We ran rVV10 on monoclinic SiAs (C2/m) (at 6 GPa) and found that its cell volume per atom is 20.5 Å³ per atom.
When Sn6Au5Ag (C2/m) is calculated with DFT (r2SCAN), the CIELAB lightness L* is 91, the a* is 1, the b* value is 4 and the C* (CIELAB color) is 5.
We ran r²SCAN+rVV10 on H10O8Se (P-421c) and found that its E_hull is 1 meV/atom, its E_coh is 3.55 eV/atom and its density is 2.02 g/cm³.
When mobile holes (h⁺) in Ca3SeS2 (P-3m1) is calculated with HSE06 + spin-orbit coupling, the maximum power factor divided by relaxation time at 300 K with a Seebeck coefficient magnitude of at least 100 μV/K is 4.0 ×10¹⁰ W/(m K² s).
When NiK2P2O6 (R-3m) is calculated with r²SCAN+U shifted to the HSE06 gap, the long-wavelength refractive index is 1.71, the ε_∞ is 2.93, the refractive index at a wavelength of 589 nm is 1.73, the zero-frequency electronic birefringence Δn(0) is 0.015, the birefringence at 589 nm is 0.013 and the Abbe no. is 47.
We ran DFT (r2SCAN) on Ru5Zr4Ca (P4/mmm) and found that its elastic shear modulus is 74.7 GPa, its elastic modulus (E) is 192 GPa, its Poisson ratio (ν) is 0.29, its density is 8.47 g/cm³, its bulk modulus B is 149 GPa and its A^U is 0.46.
When Sc2MgIr4Ga (P4/mmm) is calculated with DFT (r2SCAN), the maximum phonon energy is 45 meV.
We ran r²SCAN+rVV10 on Ni2ZrS4 (I41/a) and found that its magnetic moment is 0.00 μB per atom.
We ran DFT (r2SCAN) on SrYb(CN2)Cl2 (Cm) and found that its ytterbium 5d occupation number per atom is 0.9, its occupied Yb 5d band center relative to the valence band maximum is -6.81 eV, its ytterbium 4f occupation number per atom is 13.9, its occupied Yb 4f band center relative to the valence band maximum is -0.08 eV, its carbon 2p occupation number per atom is 1.9 and its occupied C 2p band center relative to the valence band maximum is -8.26 eV.
We ran r²SCAN+rVV10 on a film of hexagonal InN (0001)A on rhombohedral GeSb2Te4 (0001) and found that its separation work is 1.06 J/m2 and its minimum interfacial distance is 2.03 Å.
We ran r²SCAN+U on the (10-1) surface of NiTeO4 (P21/c) and found that its γ_surf is 1.14 J/m2.
We ran r²SCAN + spin-orbit coupling on n-type carriers in Ga2InSb3 (Cc) (remark: The undoped crystal's own electrons and holes change the coefficient by 10 μV/K or more up to 10¹⁸ per cm³ at 600 K and up to 10¹⁹ at 900 K, and the second set's often at heavier doping and lower temperature too. Those values hang on the gap, and on giving electrons and holes the same relaxation time. r2SCAN usually makes a gap too narrow. HSE06 gives these bands a gap of 0.40 eV) and found that its largest ratio of power factor to scattering time at 300 K is 14 ×10¹⁰ W/(m K² s), its largest ratio of power factor to scattering time at 600 K is 35 ×10¹⁰ W/(m K² s) and its largest ratio of power factor to scattering time at 900 K is 58 ×10¹⁰ W/(m K² s).
We ran DD-RSH-CAM on Ge on the P site in β-CdP2 (P43212) (site 8b at 0.19 0.71 0.43) and found that its (1+/0) charge transition level above the VBM is 0.32 eV, its (1+/0) charge transition level below the CBM is 1.88 eV, its (0/1−) charge transition level above the VBM is 0.85 eV and its (0/1−) charge transition level below the CBM is 1.34 eV.
When HgMgS2 (P3m1) is calculated with DFT (r2SCAN) (remark: signs depend on the cell's orientation), the second-order NLO tensor element d22 is -25.3 pm/V, the second-order NLO tensor element d33 is -17.6 pm/V and the second-order NLO tensor element d31 is -1.01 pm/V.
When Sn3Ga5Ba2 (P-4m2) is calculated with DFT (r2SCAN), the mean imaginary part of the interband dielectric function from 800 to 2500 nm is 30.
When CaPu2Te4 (I-42d) is calculated with r²SCAN+rVV10, the magnitude of the Pu spin magnetic moment with spin-orbit coupling is 4.82 μ_B and the total spin moment M_spin with spin–orbit coupling (SOC) is 9.72 μB per formula unit.
We ran PET-OMat-S (machine-learned potential) on SnIn3 (Pm-3m) and found that its cell volume per atom is 27.7 Å³ per atom.
We ran hybrid DFT (HSE06) on Na2KBO3 (Pmmn) and found that its calculated minimum direct energy gap is 4.99 eV and its calculated band gap with SOC is 4.68 eV.
We ran DFT-PBEsol on TiNbGe (I4/mmm) and found that its lowest zone-center optical phonon frequency (negative if imaginary) is 108.5 cm^-1, its basal-plane ρ_e-ph at 300 K is 18.73 μΩ·cm, its ρ_c (phonon-limited, 300 K) is 50.48 μΩ·cm, its dimensionless electron–phonon coupling λ_el-ph is 0.306 and its electronic mean free path at T = 300 K is 6.258 nm.
When Ba7SrPb6Ti2O24 (R32) (gap: HSE06, wavelength: 589, thickness: 500) is calculated with r²SCAN with independent particles and HSE06's gap, the spread of the absorption onset energy E_onset between polarisations is 0.03 eV, the abs. coeff. (589 nm) is 0.02 per μm, the photovoltaic efficiency limit for an absorber thickness of 500 nm is 14.3 % and the ion-clamped dielectric constant within the independent-particle approximation (IPA) is 5.29.
We ran DFT (r2SCAN) on SrCuZnGe2 (I-4m2) and found that its cell volume per atom is 19.2 Å³ per atom.
We ran DFT (r2SCAN) on AuY2Ge2 (P4/mbm) and found that its ε_1 at 633 nm is 7.1 and its Im(ε) at 633 nm is 20.
When AlTi3C (Pm-3m) (+0.75% uniaxial strain along [110]) is calculated with SevenNet-l3i5 (machine-learned potential), the lowest zone-center optical phonon frequency (negative if imaginary) is 172.0 cm^-1.
We ran r²SCAN+U on Fe5P6O22 (P21) and found that its calculated energy gap is 0.56 eV.